Computed values

At the r2SCAN meta-GGA level, the (011) surface of Ba2Bi2O5 (P21/c) (ending in Bi over O) shows a surface energy γ of 0.5 J/m^2.
According to r2SCAN meta-GGA, the (1 0 0) surface plane of Tm-Al compound TmAl2 (Fd-3m, cubic) (a half-occupied layer of Tm termination above 2 Al) has a surface energy γ of 1.5 J/m^2.
At the r2SCAN meta-GGA level, the (101) surface of ScV3O9 (C2/c) shows a surface energy γ of 0.8 J/m^2.
According to r2SCAN meta-GGA, the (0 0 1) surface plane of Sr2W2N5 (strontium tungsten nitride) (C2/m, monoclinic) (N termination above Sr) has a surface energy γ of 0.7 J/m^2.
At the optB86b-vdW level, the (1 1 0) surface plane of Ta-Co-Cu-Al compound TaCoCuAl (F-43m, cubic) (film thickness 4.2 Å) (remark: doubtful: it includes the strain energy of another functional's geometry) shows a surface energy γ of 2.3 J/m^2.
According to r2SCAN meta-GGA, the (0 1 0) surface plane of Aurivillius-phase Sr2Bi4Ti5O18 (Aea2, orthorhombic) has a surface energy γ of 0.8 J/m^2.
At the r2SCAN+rVV10 level, the (1 0 0) surface plane of Cd2GeTe4 (P-42m, tetragonal) shows a surface energy γ of 0.4 J/m^2.
According to r2SCAN+rVV10, the (210) surface of Sn5O6 (P21/c) has a surface energy γ of 0.6 J/m^2.
According to r2SCAN meta-GGA, the (01-15) surface plane of Ba3(AsO4)2 (R-3m, rhombohedral) has a surface energy γ of 0.7 J/m^2.
According to r2SCAN meta-GGA, the (2 3 0) surface plane of ordered Hg0.25Zn0.75Se (Pmn21, orthorhombic) has a surface energy γ of 0.3 J/m^2.
According to r2SCAN meta-GGA, the (1 0 1) surface plane of Mg(OH)F (Pnma, orthorhombic) (H termination above F) has a surface energy γ of 0.6 J/m^2.
According to r2SCAN+U, the (11-23) surface plane of NiPtO3 (nickel platinum oxide) (R3c, rhombohedral) (remark: may be polar) has a surface energy γ of 1.9 J/m^2.
At the r2SCAN meta-GGA level, the (1 1 1) surface plane of Mg-Pd-Ga compound Mg4PdGa (F-43m, cubic) shows a surface energy γ of 0.9 J/m^2.
According to rev-vdW-DF2, the (1 0 0) surface plane of Y-Ti-Nb-Ir compound YTiNbIr2 (I-4m2, tetragonal) (film thickness 8.6 Å) (remark: doubtful: it includes the strain energy of another functional's geometry) has a surface energy γ of 2.1 J/m^2.
At the r2SCAN meta-GGA level, the (210) surface of MgTe (Fm-3m) shows a surface energy γ of 0.4 J/m^2.
According to MACE-MPA-0 (machine-learned potential), the (1 0 0) surface plane of Ir-Rh compound Ir3Rh (I4/mmm, tetragonal) (film thickness 7.6 Å) has a surface energy γ of 2.7 J/m^2.
According to r2SCAN meta-GGA, the (1 1 -1) surface plane of La5Mo2O12 (lanthanum molybdenum oxide) (C2/m, monoclinic) has a surface energy γ of 1.0 J/m^2.
At the r2SCAN meta-GGA level, the (1 1 0) surface plane of NaCl-type TmN (a half-occupied layer of TmN termination above TmN) shows a surface energy γ of 2.0 J/m^2.
According to r2SCAN meta-GGA, the (0 0 1) surface plane of CsCN7 (P212121, orthorhombic) (N termination above N) has a surface energy γ of 0.1 J/m^2.
According to r2SCAN meta-GGA, the (1 1 0) surface plane of Ta3Be2Si (tantalum beryllium silicide) (Fd-3m, cubic) has a surface energy γ of 2.5 J/m^2.
According to r2SCAN meta-GGA, the (20-1) surface of Ca3Zn2Al4 (C2/m) (ending in half a plane of Ca over Zn) has a surface energy γ of 1.0 J/m^2.
At the GGA-PBEsol level, the (01-12) surface plane of Ta-Co-Ga compound TaCo3Ga2 (P-3m1, trigonal) shows a surface energy γ of 2.0 J/m^2.
According to r2SCAN meta-GGA, the (0001) surface plane of C14 TiCr2 (P63/mmc, hexagonal) (a half-occupied layer of Cr termination above Ti) has a surface energy γ of 3.4 J/m^2.
According to r2SCAN meta-GGA, the (1 0 1) surface plane of AgZn2AlO4 (silver zinc aluminum oxide) (I-42m, tetragonal) (remark: may be polar) has a surface energy γ of 1.3 J/m^2.
According to r2SCAN meta-GGA, the (1 1 2) surface plane of Rh2HfSi (rhodium hafnium silicide) (Cmcm, orthorhombic) has a surface energy γ of 2.0 J/m^2.
According to r2SCAN+rVV10, the (110) surface of KCaNb2O6 (Cmmm) has a surface energy γ of 1.3 J/m^2.
According to r2SCAN meta-GGA, the (1 0 0) surface plane of LuZr2NbO8 (lutetium zirconium niobium oxide) (C2, monoclinic) has a surface energy γ of 1.1 J/m^2.
At the r2SCAN meta-GGA level, the (1 3 0) surface plane of Sr12Ga8Al6O32Te (I-4, tetragonal) shows a surface energy γ of 1.0 J/m^2.
At the r2SCAN meta-GGA level, the (0 0 1) surface plane of Gd2Si2O7 (P21/c, monoclinic) shows a surface energy γ of 0.9 J/m^2.
At the LAK level, the (10-10) surface plane of MgCd2Zn3S6 (magnesium cadmium zinc sulfide) (P31m, trigonal) (film thickness 5.9 Å) (remark: doubtful: it includes the strain energy of another functional's geometry) shows a surface energy γ of 0.5 J/m^2.
At the r2SCAN+rVV10 level, the (1 0 0) surface plane of BaZn2Sb2 (barium zinc antimonide) (Pnma, orthorhombic) shows a surface energy γ of 0.7 J/m^2.
At the r2SCAN meta-GGA level, the (1 1 2) surface plane of Gd-Fe-Al compound GdFe5Al4 (Pmmm, orthorhombic) (remark: perhaps lowered by a distortion) shows a surface energy γ of 1.3 J/m^2.